Calculated properties

Zn on Al's site next to a vacancy of Al in wurtzite AlN (P63mc) was studied in DFT-HSE06 (remark: Zn_Al–v_Al(-4) may not be converged; Zn_Al–v_Al can rearrange into a lower defect; v_Al can rearrange into a lower defect), where its binding energy of the complex (isolated defects minus complex) for Fermi energy at the conduction band edge equals -1.45 eV.
IrFe2Si (F-43m) was studied in DFT-r2SCAN, where its Ir spin moment magnitude (with SOC) equals 0.30 μ_B and its net spin magnetic moment including spin–orbit interaction equals 5.21 μB per formula unit.
Fm-3m Au(110) on R-3c GaF3(10-14) was studied in r²SCAN+rVV10 (remark: this method failed a lab check: work of separation), where its interfacial work of separation equals 0.620 J m-2.
Within HSE06 with spin–orbit coupling, electrons in Zn2P2Se6 (zinc phosphorus triselenide) (R-3) is found to have a S at carrier concentration 1e+18 cm⁻³ and T = 900 K of -487 μV/K, a S at carrier concentration 1e+19 cm⁻³ and T = 900 K of -296 μV/K, a S at carrier concentration 1e+20 cm⁻³ and T = 900 K of -162 μV/K and a S at carrier concentration 1e+21 cm⁻³ and T = 900 K of -121 μV/K.
Within r²SCAN+rVV10, CuSe (cupric selenide) (P-3m1) is found to have a calculated bandgap of 0.00 eV.
AmPtBa2O6 (C2/m) was studied in DFT-r2SCAN, where its conduction-band effective mass along b equals 2.0 m_e and its me* along [101] equals 5.2 m_e.
Within LDA+SOC, KIF2 (P63/mmc) (-1.5% biaxial strain in the (10-10) plane) is found to have an atomic volume of 23.1 Å³/atom.
Within DFT-HSE06, Mo on Si's site in Si2ON2 (Cmc21) is found to have a ZPL position for electron capture by a center of charge +1 of 4.26 eV, a reorganization energy for electron capture by the q = +1 defect of 0.93 eV, an average vibrational quantum for electron capture by a centre of charge +1 of 109 meV, a lower bound to the Huang-Rhys S factor for electron capture at a centre in charge state +1 of 8.5, a classical barrier height Eb for radiationless electron capture at defect charge +1 of 2.98 eV and a peak photon energy emitted if electron capture by the +1 charge state is radiative of 3.33 eV.
Within DFT-HSE06, WMoGa2O8F2 (P-4m2) (uniaxially strained by +1.6% along [100], zero transverse strain) is found to have a lowest optical phonon frequency at Γ (imaginary shown as negative) of 42.79 cm^-1.
Within r²SCAN with spin–orbit coupling, holes in AgLa5S8 (I-4) is found to have a maximum PF/τ at 300 K of 12 ×10¹⁰ W/(m K² s), a maximum PF/τ at 600 K of 21 ×10¹⁰ W/(m K² s) and a maximum PF/τ at 900 K of 23 ×10¹⁰ W/(m K² s).
Sc2FeCu (Fm-3m) was studied in DFT-r2SCAN, where its unscreened plasma energy of the conduction electrons equals 3.75 eV, its lowest volume plasmon energy Ep equals 13.25 eV, its LSPR quality factor −ε′/ε″ (λ = 633 nm) equals 0.56, its αs (opaque sample) equals 41 %, its luminous transmittance T_lum for a 10 nm thin film equals 35 % and its mean imaginary part of the interband dielectric function from 800 to 2500 nm equals 37.
rhombohedral ZnTiO3(10-14) covered by orthorhombic Gd3NbO7(100) was studied in r²SCAN+rVV10, where its interfacial work of separation equals 1.58 J m-2, its d_min (film–substrate) equals 1.90 Å and its interfacial dipole equals -2.05 eV.